formula; space group; case; theory; result
K2NiF4-type Ba2ZrO4; -; K substitutional on Ba (K_Ba), in the growth limit that most favours this defect; r²SCAN with HSE06 band edges; "formation energy E_f of the defect with charge +1 for a Fermi level at the top of the valence band 0.68 eV; formation energy E_f of the defect with charge 0 for a Fermi level at the top of the valence band 1.01 eV; formation energy E_f of the defect with charge -1 for a Fermi level at the top of the valence band 1.85 eV"
V2Ru3Ir3; R-3m; +3.6% shear strain between [0001] and [11-20]; SOGGA; "density of states within about 0.2 eV of the Fermi energy 0.754 states/eV per atom; strain energy 9.366 meV atom⁻¹; shear stress 6.220 GPa"